Calculated properties

At the hybrid DFT (HSE06) level, NbMoWAl (P4/mmm) (2 + 2 superlattice) shows a density of states within about 0.4 eV of the Fermi level of 0.570 states/eV per atom.
At the DFT (r2SCAN) level, RhCoTiMg (F-43m, No. 216) shows a mean Bader charge (Mg) of 1.58 e, a mean Bader charge (Ti) of 1.40 e, a mean Bader charge (Co) of -1.02 e and a mean Bader charge (Rh) of -1.95 e.
According to DFT (r2SCAN), Sm2OSeF2 (P63/m, No. 176) has a strongest Raman line of 155 cm-1, a strongest Raman line percent of area of 20, a strongest Raman line efficiency of 74 ×10⁻⁹ per cm per sr, a total Raman efficiency of 370 ×10⁻⁹ per cm per sr and a mean electronic permittivity of 4.45.
At the hybrid DFT (HSE06) level, SnPb2STe2 (P3m1, No. 156) (ε_biax = -0.8% in the (0001) plane) shows a calculated band gap of 0.6 eV.
According to DFT (r2SCAN), In3Mg9Ba2 (C2/c, No. 15) has a plasma frequency of 2.33 eV, a rms Fermi velocity of 4.05 ×10⁵ m/s, a resistivity times mean free path of 39.8 ×10⁻¹⁶ Ω m², a lowest plasma frequency of 2.21 eV, a highest plasma frequency of 2.49 eV and a resistivity times mean free path along best axis of 35.7 ×10⁻¹⁶ Ω m².
According to DFT (r2SCAN), GaTi2Sb3 (P-4m2, No. 115) has a quadrupole coupling size (Ga) of 32.5 MHz and a highest NQR line (Ga) of 16.2 MHz.
According to HISS, B1 aluminum nitride (ε_biax = -2.4% in the (001) plane) has a calculated band gap of 6.9 eV. Measurements on unstrained AlN (wurtzite, P63mc) find a band gap of 6.1 eV (0 K).
According to r2SCAN+rVV10, RuBi4Cl2 (I4/m) has an energy above hull of 6 meV/atom, a cohesive energy of 3.26 eV/atom, a density of 8.06 g/cm³ and a formation energy with spin-orbit coupling of -0.426 eV/atom.
At the r2SCAN+U level, MoW2TlO8 (P-3m1, No. 164) shows a field gradient Vzz (Tl) of -9.34 ×10²¹ V/m², a field gradient's asymmetry (Tl) of 0.01, a field gradient Vzz (W) of 0.85 ×10²¹ V/m², a field gradient's asymmetry (W) of 0.90, a field gradient Vzz (Mo) of -0.72 ×10²¹ V/m² and a field gradient's asymmetry (Mo) of 0.31.
According to DFT (r2SCAN), PdCa2Si3 (P6/mmm, No. 191) has a bulk modulus of 76 GPa.
According to r2SCAN+rVV10, GeAsTe (Pnna) (at 600 K) has a frequency below which heat is carried (50%) of 27 cm-1 and a frequency below which heat is carried (90%) of 84 cm-1.
According to r2SCAN+rVV10 with HSE06 band edges, a zinc vacancy in ZnHgMg2Se4 (I-42m, No. 121) (defect formation energy minimized over growth conditions) (remark: further charges may be stable) has a formation energy with Fermi level at valence band top (charge +4) of 1.55 eV, a formation energy with Fermi level at valence band top (charge +2) of 1.00 eV, a formation energy with Fermi level at valence band top (charge 0) of 2.03 eV, a formation energy with Fermi level at valence band top (charge -1) of 2.90 eV and a formation energy with Fermi level at valence band top (charge -2) of 4.04 eV.
According to HSE06 + spin-orbit coupling, n-type carriers in SnCdAg2Se2S2 (Fmm2, No. 42) has a highest power factor over relaxation time (300 K) of 1.4 ×10¹⁰ W/(m K² s), a highest power factor over relaxation time (600 K) of 3.8 ×10¹⁰ W/(m K² s) and a highest power factor over relaxation time (900 K) of 6.9 ×10¹⁰ W/(m K² s).
According to r2SCAN with HSE06 band edges, the hydrogen interstitial in Nb2ZrZnO8 (P2, No. 3) (defect formation energy minimized over growth conditions) has a formation energy with Fermi level at valence band top (charge +1) of -2.54 eV, a formation energy with Fermi level at valence band top (charge 0) of 1.64 eV and a formation energy with Fermi level at valence band top (charge -1) of 6.00 eV.
According to r2SCAN+rVV10, antifluorite rubidium telluride (Fm-3m, No. 225) has a bulk modulus of 13 GPa.
At the DFT (r2SCAN) level, Zn3SSe2 (Imm2, No. 44) shows a lowest optical phonon at the zone centre (negative if imaginary) of 71.10 cm⁻¹, a mean lattice thermal conductivity at 300 K of 17.17 W/(m K) and a mean lattice thermal conductivity at 300 K with a single isotope of each element of 18.03 W/(m K).